monoclinic RbAsF4 (space group C2, no. 5)
functional: r²SCAN
unit cell volume (Z = 2): 223.2 Å³

orthorhombic Ga2In2AsP3 (space group Pmm2, no. 25)
functional: GGA-PBEsol
unit cell volume: 186.3 Å³
number of atoms in the cell: 8

rhombohedral Tl2SrTe2 (thallium strontium telluride) (space group R-3m, no. 166)
functional: rev-vdW-DF2
unit-cell volume (hexagonal axes): 550.5 Å³
number of atoms in the cell: 15

monoclinic V2CoNi3 intermetallic (space group C2, no. 5)
functional: r²SCAN
cell volume V (Z = 2): 133.1 Å³
volume per atom: 11.09 Å³

CdZn2SeTe2 (space group I-4m2)
functional: GGA-PBEsol
cell volume V (12 atoms): 334.5 Å³
volume per atom: 27.88 Å³

cubic MnRuIrSi (manganese ruthenium iridium silicide) (space group F-43m, no. 216)
functional: r²SCAN
volume of the unit cell (16 atoms): 208.8 Å³

BaCuTeF (space group P4/nmm)
functional: GGA-PBEsol
unit cell volume (Z = 2): 176.3 Å³
volume per atom: 22.03 Å³

tetragonal Co2Pt2Ni3 intermetallic (space group I4/mmm, no. 139)
functional: PET-OMat-S (machine-learned potential)
conventional cell volume: 173.1 Å³
number of atoms in the cell: 14

orthorhombic AgNbO3 (silver niobium oxide) (space group Pbcm, no. 57)
functional: LAK
unit cell volume (Z = 8): 511.2 Å³

monoclinic RbAgHfTe3 (rubidium silver hafnium telluride) (space group P2_1/m, no. 11)
functional: GGA-PBE
unit-cell volume: 402.7 Å³
number of atoms in the cell: 12
volume per atom: 33.56 Å³

cubic spinel Cr2CuO4
functional: MACE-MPA-0 (machine-learned potential)
unit cell volume: 596.3 Å³
number of atoms in the cell: 56

Sc2ZrIn (space group P4/mmm)
functional: r²SCAN
unit cell volume: 92.58 Å³
number of formula units Z: 1

tetragonal Mn2Pt2Si (manganese platinum silicide) (space group I4/mmm, no. 139)
functional: r²SCAN
cell volume (Z = 2): 144.4 Å³

tetragonal Re3MoO12 (rhenium molybdenum oxide) (space group P4/mmm, no. 123)
functional: PET-MAD-S 1.6 (machine-learned potential)
unit cell volume (16 atoms): 211.9 Å³
volume per atom: 13.24 Å³

monoclinic HfOS (space group C2/m, no. 12)
functional: r²SCAN+rVV10
cell volume (24 atoms): 360.7 Å³

rhombohedral Ba2NiLi intermetallic (space group R3m, no. 160)
functional: DFT-LDA
cell volume V (hexagonal axes): 380.0 Å³
number of atoms in the cell: 12
volume per atom: 31.67 Å³

orthorhombic BaPb3O4 (barium lead oxide) (space group Cmmm, no. 65)
functional: MACE-MPA-0 (machine-learned potential)
unit-cell volume: 308.0 Å³
number of formula units Z: 2

Pb3SSe2 (space group P-3m1)
functional: GGA-PBEsol
conventional cell volume: 164.8 Å³
number of atoms in the cell: 6

monoclinic Pt12Pd2Au intermetallic (space group C2/m, no. 12)
functional: GGA-PBEsol
unit cell volume: 451.5 Å³
number of atoms in the cell: 30
volume per atom: 15.05 Å³

cubic Co8Fe4AlSi3 (cobalt iron aluminum silicide) (space group Pm-3m, no. 221)
functional: GGA-PBEsol
unit cell volume (16 atoms): 172.5 Å³

HfPd2 (space group I4/mmm)
functional: MACE-MPA-0 (machine-learned potential)
unit cell volume: 104.3 Å³
number of formula units Z: 2
volume per atom: 17.38 Å³

La4Ag3Zn (space group P4/mmm)
functional: PET-OMAD-S (machine-learned potential)
cell volume (8 atoms): 208.8 Å³

orthorhombic MoVSi2Ge2 (space group Aem2, no. 39)
functional: GGA-PBEsol
cell volume V (Z = 4): 329.5 Å³
volume per atom: 13.73 Å³

triclinic InSb2Se (space group P-1, no. 2)
functional: GGA-PBEsol
unit cell volume: 250.3 Å³
number of formula units Z: 2

rhombohedral ScInO3 (scandium indium oxide) (space group R3c, no. 161)
functional: GGA-PBEsol
unit cell volume (hexagonal axes, 30 atoms): 365.9 Å³

V7Ru (space group P4/mmm)
functional: GGA-PBEsol
unit cell volume: 103.4 Å³
number of atoms in the cell: 8

hexagonal ZnAu2Al intermetallic (space group P6_3/mmc, no. 194)
functional: r²SCAN
unit cell volume: 136.7 Å³
number of atoms in the cell: 8
volume per atom: 17.09 Å³

rhombohedral RbAuF6 (rubidium gold fluoride) (space group R-3, no. 148)
functional: vdW-DF-C09
cell volume V (hexagonal axes): 363.7 Å³
number of formula units Z: 3
volume per atom: 15.16 Å³

rhombohedral LaHBr (space group R-3m, no. 166)
functional: vdW-DF3-opt2
cell volume (hexagonal axes, 18 atoms): 428.4 Å³

monoclinic Ti5ZrC2N2 (space group C2, no. 5)
functional: r²SCAN
unit cell volume: 243.2 Å³
number of formula units Z: 2

Sn2SiGe3 (space group P3m1)
functional: SevenNet-l3i5 (machine-learned potential)
unit cell volume (12 atoms): 323.4 Å³

rhombohedral BaRh12Si6 (barium rhodium silicide) (space group R-3m, no. 166)
functional: r²SCAN
unit cell volume (hexagonal axes): 876.7 Å³
number of formula units Z: 3